[LDA] AsSBr [P1̄, no. 2]: lowest zone-center optical phonon frequency (negative if imaginary) = 73.84 1/cm
[SevenNet-0 (machine-learned potential)] NbAu [Pmma]: lowest zone-center optical phonon frequency (negative if imaginary) = 44.97 1/cm
[PBEsol+D3] CaAlLaGa [F-43m]: lowest zone-center optical phonon frequency (negative if imaginary) = 118.8 1/cm
[r2SCAN] CuGa₂PSe₂ [I4̄m2, no. 119]: lowest zone-center optical phonon frequency (negative if imaginary) = 64.66 1/cm, average κL at 300 K = 9.741 W/m·K, phonon thermal conductivity κph in the plane normal to c at 300 K = 11.09 W/m·K, Tr(κL)/3 at 300 K with zero isotopic mass variance = 9.912 W/m·K
[SevenNet-0 (machine-learned potential)] FeCr2S4 [C2/m], -2.4% biaxial strain in the (001) plane: lowest zone-center optical phonon frequency (negative if imaginary) = 90.85 1/cm
[PBEsol] ordered Mg₀.₈Zn₀.₂S₀.₆Se₀.₄ [R3m, no. 160], ε_biax = +0.5% in the (0001) plane: lowest zone-center optical phonon frequency (negative if imaginary) = 34.76 1/cm, mean clamped-ion dielectric constant = 4.835, n∞ (orientational average) = 2.199, optical birefringence (extraordinary minus ordinary) = -0.056
[r2SCAN] 2H-YCuO₂, ε_biax = +0.5% in the (0001) plane: lowest zone-center optical phonon frequency (negative if imaginary) = 38.28 1/cm, mean clamped-ion dielectric constant = 4.628, n∞ (orientational average) = 2.151, optical birefringence (extraordinary minus ordinary) = -0.158
[PBEsol] c-BN, -1.5% [111] uniaxial strain: lowest zone-center optical phonon frequency (negative if imaginary) = 1050 1/cm, average κL at 300 K = 930.2 W/m·K, phonon thermal conductivity κph in the plane normal to c at 300 K = 910.8 W/m·K, κL along the c axis at 300 K = 969.0 W/m·K, Tr(κL)/3 at 300 K with zero isotopic mass variance = 1939 W/m·K [experiment: unstrained BN (cubic, F-43m): thermal conductivity 6 W/(cm K) (polycrystal), thermal conductivity 6 W/(cm K) (300 K)]
[PBEsol] RbSr₂O₆At [R3̄, no. 148]: lowest zone-center optical phonon frequency (negative if imaginary) = 82.72 1/cm, mean clamped-ion dielectric constant = 3.592, n∞ (orientational average) = 1.895, optical birefringence (extraordinary minus ordinary) = 0.055
[HSE06] CdGaAlSSe₃ [P1, no. 1], ε_biax = +1% in the (001) plane: lowest zone-center optical phonon frequency (negative if imaginary) = 66.47 1/cm
[HSE06] Nb₄TiCN₄ [P6̄m2, no. 187]: lowest zone-center optical phonon frequency (negative if imaginary) = 94.30 1/cm
[PBEsol] MnRh₂ [C2/m, no. 12] (remark: not the ground state): lowest zone-center optical phonon frequency (negative if imaginary) = 127.5 1/cm
[PBEsol] Au₂HPS₄ [P1, no. 1], at the lattice parameters of Ag₂HPS₄: lowest zone-center optical phonon frequency (negative if imaginary) = 39.07 1/cm
[AM05] TiV2Ru [F-43m], at 9 GPa: lowest zone-center optical phonon frequency (negative if imaginary) = 240.4 1/cm
[PET-MAD-S 1.6 (machine-learned potential)] ordered Ba₀.₅Ca₀.₅AuBi [P3̄m1, no. 164], at the lattice parameters of BaCaAu₂Sb₂: lowest zone-center optical phonon frequency (negative if imaginary) = 41.50 1/cm
[HSE12] NbCoPdSi₂ [I4̄m2, no. 119] (remark: doubtful): lowest zone-center optical phonon frequency (negative if imaginary) = 106.1 1/cm